monoclinic LiMnOF3 (P21, No. 4) by PBE+U -> cell volume (12 atoms) 137.4 Å³
orthorhombic InI (Cmcm, No. 63) by r2SCAN+rVV10 -> cell volume 288.0 Å³, number of atoms in the cell 8, volume per atom 36.00 Å³
layered hexagonal ScN by PBE -> cell volume (4 atoms) 54.34 Å³
orthorhombic CsSnBi (Cmc21, No. 36) by PET-OMat-S+D3(BJ) (machine-learned potential) -> cell volume 517.8 Å³, number of atoms in the cell 12, volume per atom 43.15 Å³
monoclinic Ni12Sn3Te2 (C2/m, No. 12) by r2SCAN -> cell volume 945.2 Å³, number of formula units Z 4
trigonal Ga3PAsSb (P3m1, No. 156) by PBEsol -> cell volume (6 atoms) 142.1 Å³, volume per atom 23.68 Å³
rhombohedral Ga2O3 (R3m, No. 160) by r2SCAN -> cell volume (hexagonal axes) 152.8 Å³, number of atoms in the cell 15
MnHgSe2 (R3m) by MACE-MPA-0 (machine-learned potential) (remark: not the ground state) -> cell volume (hexagonal axes) 342.0 Å³, number of formula units Z 3
trigonal MgScZr (P3m1, No. 156) by optPBE-vdW -> cell volume (Z = 1) 70.89 Å³
rhombohedral ScY2AlN4 (R-3m, No. 166) by PBEsol -> cell volume (hexagonal axes, 24 atoms) 288.1 Å³
orthorhombic BaIn2Br4 (Pmmn, No. 59) by r2SCAN+rVV10 -> cell volume (Z = 2) 480.6 Å³
cubic Cs2MnVF6 (Fm-3m, No. 225) by r2SCAN -> cell volume (40 atoms) 632.8 Å³
hexagonal WMoSe4 (P-6m2, No. 187) by LDA -> cell volume 116.3 Å³, number of atoms in the cell 6
CoInSi (P21/m) by r2SCAN -> cell volume 92.17 Å³, number of formula units Z 2, volume per atom 15.36 Å³
tetragonal KSrAl7Ge (P4mm, No. 99) by PBE -> cell volume 225.0 Å³, number of atoms in the cell 10
triclinic Be2SnSiSb2As2 (P1, No. 1) by PBEsol -> cell volume 184.0 Å³, number of formula units Z 1
rhombohedral Li2BaMg2Ge2 (R-3m, No. 166) by SOGGA -> cell volume (hexagonal axes, Z = 3) 464.0 Å³
rhombohedral Cu2(SO4)3 (R-3, No. 148) by r2SCAN -> cell volume (hexagonal axes) 1238 Å³, number of atoms in the cell 102
tetragonal SrMg2N2 (P4mm, No. 99) by AM05 -> cell volume 82.43 Å³, number of formula units Z 1
trigonal Sn2ZrS6 (P-3m1, No. 164) by MACE-MPA-0+D3(BJ) (machine-learned potential) -> cell volume (Z = 1) 197.5 Å³, volume per atom 21.94 Å³
cubic BaSrTi2O6 (Fm-3m, No. 225) by PBE -> cell volume (40 atoms) 507.3 Å³, volume per atom 12.68 Å³
GaSb by LDA -> cell volume (8 atoms) 222.1 Å³
monoclinic Sr2Ga3Si4 (P21/m, No. 11) by r2SCAN -> cell volume 790.2 Å³, number of formula units Z 4, volume per atom 21.95 Å³
SrRuRhSi2 (I-4m2) by r2SCAN -> cell volume 181.7 Å³, number of atoms in the cell 10, volume per atom 18.17 Å³
Ba3In2O6 (I4/mmm) by HSE06 -> cell volume 380.4 Å³, number of formula units Z 2
orthorhombic PbNi2O3 (Cmmm, No. 65) by LDA (remark: doubtful) -> cell volume 153.8 Å³, number of atoms in the cell 12
LiGaCl4 (I-4) by BEEF-vdW (remark: doubtful: it relaxed to a cell whose proportions differ from the given one's by over 8%) -> cell volume 337.3 Å³, number of atoms in the cell 12
trigonal TiWCN (P3m1, No. 156) by PBE -> cell volume 41.34 Å³, number of atoms in the cell 4
LaYAg2 (Fm-3m) by PBEsol -> cell volume (16 atoms) 396.4 Å³, volume per atom 24.78 Å³
tetragonal Ti2Ta2In (I4/mmm, No. 139) by r2SCAN -> cell volume 181.9 Å³, number of atoms in the cell 10
orthorhombic MgGa2S4 (Pnma, No. 62) by r2SCAN+rVV10 -> cell volume (28 atoms) 544.3 Å³, volume per atom 19.44 Å³
Nb4VC5 (R-3m) by r2SCAN -> cell volume (hexagonal axes, 30 atoms) 324.1 Å³